crystal; symmetry; functional; result; experiment
AcPdP; P-6m2; r²SCAN; "energy above the convex hull 12 meV/atom; cohesive energy of the solid 5.04 eV/atom; density of states at the Fermi level 0.23 per eV per atom; γ_bare 1.65 mJ/(mol K²); mass density 8.83 g/cm³; formation energy per atom including spin-orbit coupling -1.371 eV/atom"; -
PtAuBi2; P-3m1; r²SCAN+rVV10; "energy above the convex hull 43 meV/atom; cohesive energy of the solid 3.92 eV/atom; density of states at the Fermi level 0.42 per eV per atom; γ_bare 4.00 mJ/(mol K²); mass density 13.97 g/cm³; formation energy per atom including spin-orbit coupling -0.073 eV/atom"; -
GdOsB4; Pbam; r²SCAN; "energy above the convex hull 0.0 meV/atom; cohesive energy of the solid 6.75 eV/atom; density of states at the Fermi level 0.14 per eV per atom; γ_bare 1.92 mJ/(mol K²); mass density 10.45 g/cm³; formation energy per atom including spin-orbit coupling -0.593 eV/atom"; -
Ag2HBr4; P-1; r²SCAN+rVV10; "energy above the convex hull 33 meV/atom; cohesive energy of the solid 2.39 eV/atom; density of states at the Fermi level 0.51 per eV per atom; γ_bare 8.47 mJ/(mol K²); mass density 5.09 g/cm³"; -
MnSbSe4; C2/m; r²SCAN+rVV10; "energy above the convex hull 39 meV/atom; cohesive energy of the solid 3.27 eV/atom; density of states at the Fermi level 0.26 per eV per atom; γ_bare 3.72 mJ/(mol K²); mass density 5.70 g/cm³; formation energy per atom including spin-orbit coupling -0.421 eV/atom"; -
Nb5Ru; Cmmm; r²SCAN; "energy above the convex hull 4 meV/atom; cohesive energy of the solid 6.58 eV/atom; density of states at the Fermi level 0.73 per eV per atom; γ_bare 10.26 mJ/(mol K²); mass density 9.13 g/cm³"; -
TiIrPtZn; F-43m; r²SCAN; "energy above the convex hull 103 meV/atom; cohesive energy of the solid 5.49 eV/atom; density of states at the Fermi level 0.77 per eV per atom; γ_bare 7.28 mJ/(mol K²); mass density 14.31 g/cm³; formation energy per atom including spin-orbit coupling -0.732 eV/atom"; -
Sr2Pt4ZnSn3; P-4m2; r²SCAN; "energy above the convex hull 20 meV/atom; cohesive energy of the solid 4.58 eV/atom; density of states at the Fermi level 0.48 per eV per atom; γ_bare 11.3 mJ/(mol K²); mass density 10.18 g/cm³; formation energy per atom including spin-orbit coupling -0.790 eV/atom"; -
Cu4Au3In; Pmma; r²SCAN; "energy above the convex hull 44 meV/atom; cohesive energy of the solid 3.59 eV/atom; density of states at the Fermi level 0.28 per eV per atom; γ_bare 5.28 mJ/(mol K²); mass density 13.34 g/cm³; formation energy per atom including spin-orbit coupling -0.070 eV/atom"; -
Ti3Pd4Au; Pmma; r²SCAN; "energy above the convex hull 82 meV/atom; cohesive energy of the solid 4.78 eV/atom; density of states at the Fermi level 0.63 per eV per atom; γ_bare 11.92 mJ/(mol K²); mass density 10.28 g/cm³; formation energy per atom including spin-orbit coupling -0.547 eV/atom"; -
Ba8PtAg2Au; P2/m; r²SCAN; "energy above the convex hull 32 meV/atom; cohesive energy of the solid 2.99 eV/atom; density of states at the Fermi level 0.83 per eV per atom; γ_bare 23.5 mJ/(mol K²); mass density 4.81 g/cm³; formation energy per atom including spin-orbit coupling -0.383 eV/atom"; -
NaMn2Se3; P-3m1; r²SCAN; "energy above the convex hull 0.0 meV/atom; cohesive energy of the solid 3.51 eV/atom; density of states at the Fermi level 0.27 per eV per atom; γ_bare 3.84 mJ/(mol K²); mass density 4.90 g/cm³"; -
Ti2TaNi9; P4/mmm; r²SCAN; "energy above the convex hull 69 meV/atom; cohesive energy of the solid 5.29 eV/atom; density of states at the Fermi level 0.84 per eV per atom; γ_bare 23.9 mJ/(mol K²); mass density 9.56 g/cm³; formation energy per atom including spin-orbit coupling -0.358 eV/atom"; -
MnPdPtZn; I-4m2; r²SCAN; "energy above the convex hull 30 meV/atom; cohesive energy of the solid 4.27 eV/atom; density of states at the Fermi level 0.16 per eV per atom; γ_bare 1.48 mJ/(mol K²); mass density 12.18 g/cm³; formation energy per atom including spin-orbit coupling -0.632 eV/atom"; -
La2Ga2Ge; C2/m; r²SCAN; "energy above the convex hull 92 meV/atom; cohesive energy of the solid 4.27 eV/atom; density of states at the Fermi level 0.55 per eV per atom; γ_bare 6.45 mJ/(mol K²); mass density 6.41 g/cm³"; -
Mn3O5; P-1; r²SCAN+U; "energy above the convex hull 38 meV/atom; density of states at the Fermi level 0.24 per eV per atom; γ_bare 4.56 mJ/(mol K²); mass density 4.91 g/cm³"; -
Ti5In2Sb; I4/mmm; r²SCAN; "energy above the convex hull 12 meV/atom; cohesive energy of the solid 4.19 eV/atom; density of states at the Fermi level 0.80 per eV per atom; γ_bare 15.12 mJ/(mol K²); mass density 6.70 g/cm³; formation energy per atom including spin-orbit coupling -0.349 eV/atom"; -
Sc3Zr; Pmm2; r²SCAN; "energy above the convex hull 26 meV/atom; cohesive energy of the solid 4.42 eV/atom; density of states at the Fermi level 1.18 per eV per atom; γ_bare 11.08 mJ/(mol K²); mass density 3.86 g/cm³"; -
Ba2Mg5Zn12; R-3m; r²SCAN; "energy above the convex hull 77 meV/atom; cohesive energy of the solid 1.73 eV/atom; density of states at the Fermi level 0.33 per eV per atom; γ_bare 14.8 mJ/(mol K²); mass density 5.21 g/cm³"; -
TaNb6Al; Cmmm; r²SCAN; "energy above the convex hull 46 meV/atom; cohesive energy of the solid 6.36 eV/atom; density of states at the Fermi level 1.08 per eV per atom; γ_bare 20.40 mJ/(mol K²); mass density 8.97 g/cm³; formation energy per atom including spin-orbit coupling -0.088 eV/atom"; -
TiFeSi; P-62m; r²SCAN; "energy above the convex hull 0.0 meV/atom; cohesive energy of the solid 5.32 eV/atom; density of states at the Fermi level 0.45 per eV per atom; γ_bare 3.18 mJ/(mol K²); mass density 5.53 g/cm³"; TiFeSi (ordered Fe2P-type superstructure, orthorhombic, Ima2): density 5.57 g/cm³ (directly measured density)
Mg14NbSb; Amm2; r²SCAN; "energy above the convex hull 113 meV/atom; cohesive energy of the solid 2.03 eV/atom; density of states at the Fermi level 0.40 per eV per atom; γ_bare 15.0 mJ/(mol K²); mass density 2.62 g/cm³; formation energy per atom including spin-orbit coupling 0.029 eV/atom"; -
Y4GaTeSe2; P2/m; r²SCAN+rVV10; "energy above the convex hull 43 meV/atom; cohesive energy of the solid 5.17 eV/atom; density of states at the Fermi level 0.42 per eV per atom; γ_bare 7.92 mJ/(mol K²); mass density 5.75 g/cm³; formation energy per atom including spin-orbit coupling -1.624 eV/atom"; -
NiRh4Ga3; Pmmm; r²SCAN; "energy above the convex hull 13 meV/atom; cohesive energy of the solid 4.95 eV/atom; density of states at the Fermi level 0.32 per eV per atom; γ_bare 6.00 mJ/(mol K²); mass density 10.65 g/cm³"; -